According to r2SCAN+D3(BJ), a 2D form of Sr2ZnO2I2 (I4/mmm, #139) (3 layers thick) has a cleaving energy of 0.28 J/m2.

According to r2SCAN+D3(BJ), a sheet of BiSb3SeTe5 (Cm) (2 layers) has a cleaving energy of 0.33 J/m2.

At the rVV10 level, a 2D form of Pt2Se3Te (P2/m, #10) (2 layers thick) shows a cleaving energy of 0.63 J/m2.

At the r2SCAN+D3(BJ) level, a sheet of AuHS (Aem2) (2 layers) shows a cleaving energy of 0.40 J/m2.

At the r2SCAN+D3(BJ) level, a 2D form of HfSHBr (R3m, #160) (2 layers thick) shows a cleaving energy of 0.49 J/m2.

According to rVV10, a sheet of CoFCl (P21/m) (2 layers) has a cleaving energy of 0.26 J/m2.

At the rVV10 level, a sheet of Cd2SnBr6 (C2/m) (1 layer) shows a cleaving energy of 0.24 J/m2.

According to HSE06+D3, a 2D form of vanadium(III) chloride (VCl3) (P-31m, #162) (1 monolayer) has a cleaving energy of 0.16 J/m2.

According to r2SCAN+rVV10, a sheet of InGaSe3 (Cmc21) (1 layer) has a cleaving energy of 0.26 J/m2.

According to rVV10, a 2D form of NbS2Br2 (C2/m, #12) (1 monolayer) has a cleaving energy of 0.29 J/m2.

At the rVV10 level, a 2D form of TaWS3Se (Pm, #6) (3 layers thick) shows a cleaving energy of 0.50 J/m2.

According to rVV10, a 2D form of VSnS4 (P2/c, #13) (1 monolayer) has a cleaving energy of 0.39 J/m2.

At the rVV10 level, a 2D form of YZnPS (R-3m, #166) (1 monolayer) shows a cleaving energy of 0.34 J/m2.

At the r2SCAN+rVV10 level, a sheet of NiSe (P-3m1) (2 layers) shows a cleaving energy of 0.41 J/m2.

At the DFT-LDA level, a sheet of Te2Se (R3m) (4 layers) shows a cleaving energy of 0.36 J/m2.

At the rev-vdW-DF2 level, a 2D form of carbon (C) (P6/mmm, #191) (1 monolayer) shows a cleaving energy of 0.29 J/m2.